Q: What does PET-MAD-S 1.6 (machine-learned potential) give for MgSiPAs (space group I212121)?
A: The volume of the unit cell (Z = 4) is 354.6 Å³ and the volume per atom is 22.16 Å³.

Task: estimate the r2SCAN result for Li2ZnSiS2Te2 (space group C2).
Answer: volume of the unit cell 374.0 Å³ and number of formula units Z 2

Q: What does revPBE+D3 give for trigonal EuCd2P2 (space group P-3m1)?
A: The volume of the unit cell (Z = 1) is 109.1 Å³.

Task: estimate the SevenNet-0 (machine-learned potential) result for gamma′-TiNi3.
Answer: volume of the unit cell 46.93 Å³ and number of formula units Z 1

Q: What does r2SCAN give for orthorhombic CsAuS (space group Cmcm)?
A: The volume of the unit cell is 408.0 Å³, the number of formula units Z is 4 and the volume per atom is 34.00 Å³.

Q: What does r2SCAN give for tetragonal SrCaSn2O6 (space group I-42m)?
A: The volume of the unit cell (20 atoms) is 257.5 Å³ and the volume per atom is 12.88 Å³.

Task: estimate the r2SCAN result for orthorhombic ScGa2N3 (space group Pnma).
Answer: volume of the unit cell 278.9 Å³ and number of atoms in the cell 24

Task: estimate the r²SCAN+SOC result for tetragonal PdPt3Ag2Ga2 (space group I4mm).
Answer: volume of the unit cell 245.1 Å³ and number of atoms in the cell 16

Q: What does r2SCAN give for Sc3SnC (space group Pm-3m)?
A: The volume of the unit cell (5 atoms) is 93.01 Å³.

Q: What does PET-OMat-S (machine-learned potential) give for hexagonal GeSe (space group P63/mmc)?
A: The volume of the unit cell (Z = 2) is 91.15 Å³ and the volume per atom is 22.79 Å³.

Q: What does AM05 give for trigonal MoWSi2C4 (space group P3m1)?
A: The volume of the unit cell (8 atoms) is 90.72 Å³ and the volume per atom is 11.34 Å³.

Task: estimate the r²SCAN-L result for cubic NbGaF3 (space group Pm-3m).
Answer: volume of the unit cell 76.26 Å³ and number of formula units Z 1

Q: What does r²SCAN+D3(BJ)-ATM give for tetragonal Sc4AsS3 (space group I4/mmm)?
A: The volume of the unit cell is 290.9 Å³, the number of formula units Z is 2 and the volume per atom is 18.18 Å³.

Task: estimate the r²SCAN+rVV10 result for rhombohedral YCl2 (space group R3m).
Answer: volume of the unit cell (hexagonal axes) 228.6 Å³, number of formula units Z 3 and volume per atom 25.40 Å³

Task: estimate the rev-vdW-DF2 result for trigonal S (space group P3221).
Answer: volume of the unit cell 210.1 Å³ and number of atoms in the cell 9

Q: What does PBEsol give for rhombohedral Ba2IrNiZn6 (space group R-3m)?
A: The volume of the unit cell (hexagonal axes) is 625.0 Å³ and the number of formula units Z is 3.

Task: estimate the PBE result for Hg2CdF4 (space group R-3m).
Answer: volume of the unit cell (hexagonal axes, 21 atoms) 389.6 Å³ and volume per atom 18.55 Å³

Q: What does r2SCAN give for monoclinic Y2CoMn3O8 (space group Pm)?
A: The volume of the unit cell (14 atoms) is 174.6 Å³.

Q: What does r²SCAN+rVV10 give for orthorhombic RbFeSBr2 (space group Cmcm)?
A: The volume of the unit cell (Z = 8) is 1210 Å³.

Task: estimate the SevenNet-0 (machine-learned potential) result for TlReS4 (space group I41/amd) (remark: doubtful: it relaxed to a cell whose proportions differ from the given one's by over 8%).
Answer: volume of the unit cell (Z = 4) 668.4 Å³

Task: estimate the PBEsol result for monoclinic Al8PAs3Sb4 (space group C2).
Answer: volume of the unit cell 817.5 Å³ and number of atoms in the cell 32

Q: What does PBEsol give for MgFePd6 (space group Cmcm)?
A: The volume of the unit cell is 460.9 Å³ and the number of atoms in the cell is 32.

Task: estimate the HSE06 result for monoclinic CaZrAs2O8 (space group C2/m).
Answer: volume of the unit cell 347.0 Å³ and number of atoms in the cell 24

Task: estimate the PBEsol result for hexagonal Zr6NiTe2 (space group P-62m).
Answer: volume of the unit cell (9 atoms) 185.3 Å³ and volume per atom 20.59 Å³

Q: What does BEEF-vdW give for Sr2Mg5Ag5 (space group Pmmm)?
A: The volume of the unit cell (Z = 1) is 295.3 Å³.

Q: What does PBEsol give for tetragonal BAlSb2 (space group P-4m2)?
A: The volume of the unit cell (4 atoms) is 93.36 Å³.

Task: estimate the PBEsol result for orthorhombic BiInO3 (space group Pmc21).
Answer: volume of the unit cell (Z = 2) 152.8 Å³

Task: estimate the r²SCAN+rVV10 result for trigonal GeBi4Te7 (space group P-3m1).
Answer: volume of the unit cell 401.6 Å³ and number of formula units Z 1

Q: What does r2SCAN give for orthorhombic La3B2N4 (space group Immm)?
A: The volume of the unit cell is 256.5 Å³ and the number of atoms in the cell is 18.

Q: What does r2SCAN give for monoclinic Pb2O3 (space group P21/c)?
A: The volume of the unit cell is 312.6 Å³ and the number of formula units Z is 4.

Q: What does PET-MAD-S 1.6 (machine-learned potential) give for tetragonal V2Se5 (space group I4/mmm)?
A: The volume of the unit cell is 476.5 Å³, the number of formula units Z is 2 and the volume per atom is 34.04 Å³.

Q: What does PET-OMat-S (machine-learned potential) give for fcc Ca?
A: The volume of the unit cell (4 atoms) is 168.2 Å³.